First-principles data

| compound | symmetry | case | method | result | observed |
|---|---|---|---|---|---|
| RuTa2V3 | #166 | - | r2SCAN | K0 236 GPa | - |
| B2BaSe5Sr | #1 | in the BaSrB2S5 lattice | r2SCAN | wavenumber of the lowest-lying optical phonon at the Brillouin zone centre (negative if imaginary) 43.81 cm^-1; average electronic part of the relative permittivity 5.023; mean long-wavelength refractive index 2.241 | - |
| B3NbRu | #63 | - | r2SCAN | mass density 7.98 g/cm3 | - |
| ZrVAs | Pnma | - | r2SCAN | electric field gradient Vzz at Zr -2.07 ×10²¹ V/m²; zirconium electric field gradient (EFG) asymmetry parameter 0.90; Zr quadrupolar coupling constant CQ (absolute value) 8.79 MHz; highest Zr NQR frequency 2.36 MHz; electric field gradient Vzz at V -2.11 ×10²¹ V/m²; vanadium electric field gradient (EFG) asymmetry parameter 0.29 | - |
| GaSb | - | - | rVV10 | K0 44 GPa | bulk modulus = 56 GPa (polycrystal, 298 K) |
| B12MgSi2 | #62 | p-type carriers | r²SCAN + spin-orbit coupling | thermopower S with 1e+18 carriers/cm³ at 600 K 700 μV K⁻¹; thermopower S with 1e+19 carriers/cm³ at 600 K 501 μV K⁻¹; thermopower S with 1e+20 carriers/cm³ at 600 K 303 μV K⁻¹; thermopower S with 1e+21 carriers/cm³ at 600 K 110 μV K⁻¹ | - |
| Ba2O12Os3Pb | #8 | - | HSE06 | calculated E_gap 0.58 eV | - |
| olivine-type GeMg2Se4 | - | - | r2SCAN | K0 48 GPa | - |